DFT results

formula, symmetry, system, functional, remark, result
Ca₃La₃Pt₄, Amm2, -, r²SCAN, -, N(EF) 0.73 per eV per atom
Ca2Ir3PdSi4, P-4m2, -, r²SCAN, -, perceptual lightness L* 82; CIE 1976 a* coordinate 2; CIE 1976 b* coordinate 12; chroma C* 12
Mg₂Ag₂Al, Immm, -, r²SCAN, -, wavelength at the reflectance minimum 590 nm; dip reflectivity R_dip 58 %
LiAlSi2O6, C2/c, interstitial H, HSE06, -, transition level ε(+/−) measured from the VBM 4.91 eV; transition level ε(+/−) measured down from the CBM 2.63 eV
Mg₂Ni₃O₈, C2/m, 600 K, r2SCAN+U, -, lattice thermal conductivity κL in the a direction 7.8 W/m·K; b-axis lattice thermal conductivity 13 W/m·K; lattice thermal conductivity along the c axis 13 W/m·K
Zr₂TiSnO₈, P2, holes in the valence band, HSE06+SOC, -, thermoelectric power (TEP) at 300 K with doping of 1e+18 per cubic centimetre 696 μV/K; thermoelectric power (TEP) at 300 K with doping of 1e+19 per cubic centimetre 498 μV/K; thermoelectric power (TEP) at 300 K with doping of 1e+20 per cubic centimetre 309 μV/K; thermoelectric power (TEP) at 300 K with doping of 1e+21 per cubic centimetre 149 μV/K
SrPbHf₂O₆, Imm2, -, HSE06, -, calculated energy band gap 4.64 eV
Li₂BaSi, Pmmn, holes in the valence band, r2SCAN+SOC, "The undoped crystal's own electrons and holes change the coefficient by 10 μV/K or more up to 10²⁰ per cm³ at 300 K, up to 10²⁰ at 600 K and up to 10²⁰ at 900 K, and the second set's often at heavier doping and lower temperature too. Those values hang on the overlap, and on giving electrons and holes the same relaxation time. r2SCAN can close a real gap. HSE06 gives these bands no gap", (PF/τ)_max (300 K) 2.6 ×10¹⁰ W/(m K² s); (PF/τ)_max (600 K) 6.6 ×10¹⁰ W/(m K² s); (PF/τ)_max (900 K) 11 ×10¹⁰ W/(m K² s)
PdSeO₃, C2/m, "O vacancy (VO), 8j site at (0.22, 0.31, 0.71), in equilibrium with the host's decomposition products", r2SCAN+rVV10 with HSE06 band edges, further charges may be stable, "formation energy (charge +1, Fermi level at VBM) 1.23 eV; formation energy (charge 0, Fermi level at VBM) 0.74 eV"
RhSn, P2₁3, -, r²SCAN, -, magnetic moment per atom 0.00 μB per atom
Ni₃Zn, C2/m, -, r²SCAN, -, magnetic moment per atom 0.34 μB per atom
cubic SrCl₂(111)/cubic CaF₂(111), -, -, r2SCAN+rVV10, -, W_sep 0.331 J/m²; shortest film–substrate distance 2.45 Å; interface dipole potential 1.18 eV
Zr6MnTe2, P-62m, -, r²SCAN, -, surface energy for the energetically favored orientation and termination 0.63 J/m²; work function of the most stable termination of the lowest-energy surface 4.75 eV
NaPb₂LaI₈, P2/m, -, r2SCAN+rVV10, -, I 5p orbital occupancy per atom 5.4; occupied I 5p band centre relative to the VBM -1.36 eV
InMo6Se4S4, P1, -, r²SCAN, -, 5s-projected local density of states at the Fermi level per eV per indium atom 0.069; 5p-projected local density of states at the Fermi level per eV per indium atom 0.059; 4d-projected local density of states at the Fermi level per eV per molybdenum atom 0.84; 4p-projected local density of states at the Fermi level per eV per selenium atom 0.28; 3p-projected local density of states at the Fermi level per eV per sulfur atom 0.23
CdZn₃S₄, P4̄3m, interstitial H (Hᵢ), DD-RSH-CAM, -, transition level ε(+/−) measured from the VBM 2.65 eV; transition level ε(+/−) measured down from the CBM 0.96 eV
GaAs, -, "Oᵢ migration, neutral charge state", HSE06, -, ΔEm for three-dimensional migration 1.79 eV
Na3Tl3VCl8, R-3m, -, r2SCAN+U+rVV10, -, effective density of states for holes at T = 300 K 9.4e+20 per cm³; ΔE to next VB (same spin) 0.00 eV; energy separation between the spin-up and spin-down valence-band maxima 1.38 eV
TlSe-type InGaSe₂, -, holes in the valence band, HSE06+SOC, -, thermoelectric power (TEP) at 600 K with doping of 1e+18 per cubic centimetre 29 μV/K; thermoelectric power (TEP) at 600 K with doping of 1e+19 per cubic centimetre 115 μV/K; thermoelectric power (TEP) at 600 K with doping of 1e+20 per cubic centimetre 160 μV/K; thermoelectric power (TEP) at 600 K with doping of 1e+21 per cubic centimetre 38 μV/K
WMoSe₃S, P3m1, -, r2SCAN+rVV10, -, E_above_hull 11 meV atom⁻¹; crystal binding energy relative to isolated atoms 5.01 eV/atom; density 7.60 g cm⁻³; spin-orbit-corrected formation energy per atom -0.736 eV/atom
ScV(PO₄)₂, C2/m, -, r2SCAN+U, -, bulk modulus 110 GPa
Eu₂BiS₄, Pnma, "(0 0 1) surface plane, terminated by S over S and Eu", r²SCAN, -, surface energy γ 0.54 J/m²
Ca₂LaScSe₄, P2/m, -, r2SCAN+rVV10, -, E_f -2.12 eV/atom
Fr₂CuAgTiS₄, C222, +2% [010] uniaxial strain, PET-MAD-S 1.6+D3(BJ) (machine-learned potential), -, V/N 27.3 Å3/atom